First-principles data

Q: What does r2SCAN+rVV10 with HSE06 band edges give for the H_i defect in ordered In0.25Ga0.75As in P-43m (in the growth environment that most promotes this defect)?
A: The defect formation energy E^f for a mid-gap Fermi level is 1.92 eV.

Task: estimate the r2SCAN+rVV10 with HSE06 band edges result for interstitial H in Na2PbI4 in Cmmm (in the growth that favours it most) (remark: further charges may be stable).
Answer: defect formation energy E^f for a mid-gap Fermi level 2.15 eV

Task: estimate the r2SCAN with HSE06 band edges result for the S_Ge defect in GeS2 (germanium disulphide) in I-42d (in the growth environment that most promotes this defect).
Answer: defect formation energy E^f for a mid-gap Fermi level 2.42 eV

Task: estimate the r2SCAN with HSE06 band edges result for Sb on Ge's site in Zn2GeSiP4 in I-4 (in the growth that favours it most).
Answer: defect formation energy E^f for a mid-gap Fermi level 1.19 eV

Q: What does r2SCAN+rVV10 with HSE06 band edges give for interstitial S in Ge8Se7S in P-1 (in the growth that favours it most) (remark: further charges may be stable)?
A: The defect formation energy E^f for a mid-gap Fermi level is 1.78 eV.

Task: estimate the r2SCAN with HSE06 band edges result for the V_Ge defect in ordered BeGe0.5Si0.5As2 in I-4 (in the growth environment that most promotes this defect).
Answer: defect formation energy E^f for a mid-gap Fermi level 2.51 eV

Q: What does r2SCAN+rVV10 with HSE06 band edges give for the V_S defect in HfP2S6 in Fdd2 (16b lattice site, (x, y, z) = (0.01, 0.22, 0.99), growth limit where this defect forms most easily) (remark: further charges may be stable; From another starting structure this defect rearranged the whole cell, so a lower form exists, its energies are upper limits, and its levels may be wrong)?
A: The defect formation energy E^f for a mid-gap Fermi level is 0.90 eV.

Q: What does r2SCAN with HSE06 band edges give for Al on Ga's site in GaAl3As4 in P-43m (in the growth that favours it most)?
A: The defect formation energy E^f for a mid-gap Fermi level is -0.01 eV.

Task: estimate the r2SCAN+rVV10 with HSE06 band edges result for the Ca_In defect in InAs (indium monoarsenide) (in the growth environment that most promotes this defect).
Answer: defect formation energy E^f for a mid-gap Fermi level 1.78 eV

Q: What does r2SCAN+rVV10 with HSE06 band edges give for the Sb_Te defect in 3R-molybdenum(IV) telluride (3a site, fractional coordinates 0, 0, 0.42, growth limit where the defect forms most readily)?
A: The defect formation energy E^f for a mid-gap Fermi level is 0.61 eV.

Task: estimate the r2SCAN with HSE06 band edges result for the F_O defect in K3MnCrO8 in R3m (3a site at x = 0, y = 0, z = 0.87, in equilibrium with the competing phases the host would decompose into) (remark: further charges may be stable).
Answer: defect formation energy E^f for a mid-gap Fermi level 0.10 eV

Q: What does r2SCAN with HSE06 band edges give for the Te_Sb defect in MgTa2Ir3Sb3 in Cc (4a site, fractional coordinates 0.27, 0.42, 0.75, growth limit where the defect forms most readily)?
A: The defect formation energy E^f for a mid-gap Fermi level is 1.20 eV.

Task: estimate the r2SCAN with HSE06 band edges result for the P_Ga defect in luzonite-type In0.25Ga0.75P (in the growth environment that most promotes this defect).
Answer: defect formation energy E^f for a mid-gap Fermi level 1.96 eV

Task: estimate the r2SCAN with HSE06 band edges result for interstitial H in CaZrSi2O7 in C2 (in the growth that favours it most) (remark: further charges may be stable).
Answer: defect formation energy E^f for a mid-gap Fermi level 0.98 eV

Task: estimate the r2SCAN+rVV10 with HSE06 band edges result for the V_Se defect in ordered CdTe0.25Se0.75 in R3m (3a site, fractional coordinates 0, 0, 0.56, growth limit where the defect forms most readily) (remark: further charges may be stable).
Answer: defect formation energy E^f for a mid-gap Fermi level 1.56 eV

Task: estimate the r2SCAN with HSE06 band edges result for the Zr_La defect in orthorhombic lanthanum rhodium oxide (in the growth environment that most promotes this defect) (remark: further charges may be stable).
Answer: defect formation energy E^f for a mid-gap Fermi level 0.94 eV